{"formula": "Cl4CoLiRb", "sg": "P2_1/m, monoclinic", "xc": "r2SCAN+U+rVV10", "distance to the next valence band of its spin [eV]": 0.12}
{"formula": "Fe9Si", "sg": "R-3m, rhombohedral", "xc": "DFT-r2SCAN", "density [g/cm³]": 7.66, "energy above competing phases [meV/atom]": 4, "cohesive energy [eV/atom]": 4.77, "states at Fermi level [per eV per atom]": 0.52, "measured": "Fe0.9Si0.1 (disordered bcc solid solution, Im-3m): density = 7.55 g/cm³ (298 K, approximate value)"}
{"formula": "C13H12Cl3N3Zn", "sg": "P-1, triclinic", "xc": "r2SCAN+rVV10", "field gradient Vzz (Zn) [×10²¹ V/m²]": -2.62, "field gradient's asymmetry (Zn)": 0.47, "quadrupole coupling size (Zn) [MHz]": 7.72, "highest NQR line (Zn) [MHz]": 2.23}
{"formula": "orthorhombic LuFeO3", "sg": "Pnma", "xc": "DFT-r2SCAN", "formation energy [eV/atom]": -2.77}
{"formula": "Tc3MnRu3B3", "sg": "P63mc", "case": "double counting: fixed, kelvin: 600", "xc": "PBEsol+DMFT at 600 K with a fixed double counting, paramagnetic", "paramagnet's gap by DMFT [eV]": 0.0, "mass enhancement by DMFT": 1.40, "electronic heat capacity coefficient γ by DMFT, per formula unit [mJ/(mol K²)]": 37.2, "paramagnet's largest lasting local moment along one axis by DMFT [μB]": 1.00, "largest instantaneous local moment along one axis by DMFT [μB]": 2.21}
{"formula": "PS2", "sg": "P2_1, monoclinic", "xc": "r2SCAN+rVV10", "formation energy [eV/atom]": -0.12}
{"formula": "F6IRb", "sg": "R-3, rhombohedral", "case": "keeping the CsIF6 lattice", "xc": "DFT-PBEsol", "lowest optical phonon at the zone centre (negative if imaginary) [cm⁻¹]": 13.99, "mean electronic relative permittivity": 2.198, "long-wavelength refractive index (mean over directions)": 1.482, "birefringence (extraordinary less ordinary index)": 0.022}
{"formula": "melilite-type Ba2CuGe2O7", "xc": "r2SCAN+U", "largest atomic moment [μB]": 0.72, "magnetisation [T]": 0.00, "lead of parallel spins over the best other order [meV per magnetic atom]": -2}
{"formula": "Eu", "sg": "Im-3m", "xc": "rev-vdW-DF2", "lattice constant a [Å]": 4.275}
{"formula": "Bi2O9SrTa2", "sg": "Aea2, orthorhombic", "case": "free holes", "xc": "r2SCAN + spin-orbit coupling", "highest power factor over relaxation time (300 K) [×10¹⁰ W/(m K² s)]": 20, "highest power factor over relaxation time (600 K) [×10¹⁰ W/(m K² s)]": 30, "highest power factor over relaxation time (900 K) [×10¹⁰ W/(m K² s)]": 35}
{"formula": "SeSn3Te2", "sg": "Pnma, orthorhombic", "case": "temperature: 900, bands: hse06, carriers: electrons, doping: 19", "xc": "strained cells' levels (r2SCAN, without spin-orbit coupling)", "electrons' deformation potential [eV]": 3.4}
{"formula": "BeCo2O4", "sg": "Pnma, orthorhombic", "case": "temperature: 300", "xc": "Boltzmann equation in the hybrid HSE06", "mean lattice thermal conductivity at 300 K by the Boltzmann equation in HSE06 [W/(m K)]": 81.91, "lattice thermal conductivity in HSE06 at 300 K in the worst direction [W/(m K)]": 73.1, "ratio of the best direction's lattice thermal conductivity to the worst's at 300 K by the Boltzmann equation in HSE06": 1.23, "mean width of the phonons, as a share of their frequency, at 300 K by the Boltzmann equation in HSE06 [%]": 0.26, "share of the lattice thermal conductivity that is tunnelling between modes at 300 K by the Boltzmann equation in HSE06 [%]": 0.52}
{"formula": "AuLa3Ni", "sg": "C2/m, monoclinic", "xc": "DFT-r2SCAN", "plasma frequency [eV]": 2.17, "rms Fermi velocity [×10⁵ m/s]": 2.63, "resistivity times mean free path [×10⁻¹⁶ Ω m²]": 29.9, "lowest plasma frequency [eV]": 1.86, "highest plasma frequency [eV]": 2.45, "resistivity times mean free path along best axis [×10⁻¹⁶ Ω m²]": 23.2}
{"formula": "Fe0.5Cd0.5Pt", "sg": "P4/mmm, tetragonal", "case": "disordered solid solution", "xc": "DFT-r2SCAN", "mixing energy [meV/atom]": 71.5, "interaction parameter [eV per shared site]": 0.572, "net spin moment [μB/atom]": 0.94, "density [g/cm³]": 14.87, "volume above Vegard's law [%]": 1.1}
{"formula": "BRh2Zn", "sg": "R3m, rhombohedral", "xc": "DFT-r2SCAN", "interband ε2 (3 eV)": 11, "interband ε2 (5 eV)": 11}
{"formula": "AgAuBa4O6", "sg": "Cmcm, orthorhombic", "xc": "DFT-r2SCAN", "mean Bader charge (Ag) [e]": 0.47, "mean Bader charge (Ba) [e]": 1.52, "mean Bader charge (Au) [e]": 0.90, "mean Bader charge (O) [e]": -1.24}